With r2SCAN+rVV10, we obtain for the (010) surface of InGa2Cl7 (Pna21) (ending in Cl over half a plane of Cl and Cl, from the bulk band edges) a surface electron affinity of 3.1 eV.
With hybrid DFT (HSE06), we obtain for a (110)-oriented cubic SrZrO3 surface (terminated by a half layer of O, with SrZrO beneath, from the bulk band edges) a surface electron affinity of 2.0 eV.
With DFT (PBEsol), we obtain for a 2D sheet of CdGe5O6 (remark: doubtful) an electron affinity of 3.6 eV.
With DFT (r2SCAN), we obtain for a (010)-oriented orthorhombic CoPTe surface (Pca2_1, orthorhombic) (11.6 Å thick) a surface electron affinity of 4.6 eV.